Computed values

TaTlO$_3$ in P4$_1$2$_1$2 / r2SCAN meta-GGA / unit-cell volume 604.4 Å³ / number of formula units Z 8
AlFeSb in P4/nmm / r2SCAN+rVV10 / conventional cell volume (36 atoms) 646.9 Å³
Pd$_2$LiB in Amm2 / r2SCAN meta-GGA / conventional cell volume (Z = 2) 96.00 Å³
TiBa$_2$F$_6$ in Pbca / r2SCAN+U / cell volume V (36 atoms) 586.4 Å³
NiCoHfSi$_2$ in I$\bar{4}$m2 / GGA-PBEsol / cell volume (10 atoms) 131.0 Å³
FeTaB$_3$ in Cmcm / r2SCAN meta-GGA / unit cell volume (20 atoms) 175.0 Å³
CaLa5S8 in I-4 / GGA-PBEsol / unit cell volume 633.6 Å³ / number of formula units Z 2
ordered Cd$_{0.5}$Zn$_{0.5}$S in Pmc2$_1$ / HSE06 hybrid DFT / unit cell volume 180.7 Å³ / number of atoms in the cell 8
monoclinic BiBaO$_3$ in C2/m / PET-OMat-S (machine-learned potential) / unit cell volume (20 atoms) 344.9 Å³ / volume per atom 17.25 Å³
W2Ag in Fmmm / r2SCAN+rVV10 / unit-cell volume (Z = 4) 192.7 Å³
HfSiO$_4$ in F$\bar{4}$3m / DFT-LDA / conventional cell volume (Z = 4) 546.4 Å³ / volume per atom 22.77 Å³
rock-salt SnSe in Fm-3m / DFT-LDA (remark: doubtful: the cell's symmetry or starting geometry may have kept it from a lower structure) / conventional cell volume 205.0 Å³ / number of formula units Z 4
Ir3Cu in I4/mmm / MACE-MPA-0 (machine-learned potential) / conventional cell volume 110.7 Å³ / number of formula units Z 2 / volume per atom 13.83 Å³
Ag$_2$Mg$_9$Sr in I4$_1$/amd / r2SCAN meta-GGA / conventional cell volume 1125 Å³ / number of atoms in the cell 48
MoTa$_2$Ti in Immm / r2SCAN+rVV10 / unit-cell volume 135.7 Å³ / number of formula units Z 2
wolframite TaInO$_4$ / PW91 / cell volume V (Z = 2) 150.8 Å³ / volume per atom 12.57 Å³
Ga$_{15}$CaSb$_{15}$Te in R3m / r2SCAN+rVV10 / unit cell volume (hexagonal axes, Z = 3) 2817 Å³ / volume per atom 29.34 Å³
rock-salt TaC / GGA-PBE / cell volume 88.76 Å³ / number of formula units Z 4 / volume per atom 11.10 Å³
B$_4$CO$_4$ in I$\bar{4}$ / r2SCAN meta-GGA / cell volume (18 atoms) 119.9 Å³ / volume per atom 6.660 Å³
K2CoTiS4 in Fddd / r2SCAN+rVV10 / cell volume V 1628 Å³ / number of formula units Z 8
IrSrGe$_3$ in I4mm / MACE-MPA-0 (machine-learned potential) / unit cell volume 207.3 Å³ / number of atoms in the cell 10 / volume per atom 20.73 Å³
Pd$_5$Pt in P$\bar{6}$2m / EAM (force field) / volume of the unit cell 88.50 Å³ / number of formula units Z 1
ordered InP$_{0.5}$As$_{0.5}$ in P$\bar{4}$m2 / GGA-PBE / unit-cell volume 224.2 Å³ / number of atoms in the cell 8
Ni$_2$MoZrGe$_4$ in P4mm / r2SCAN meta-GGA / conventional cell volume (8 atoms) 120.9 Å³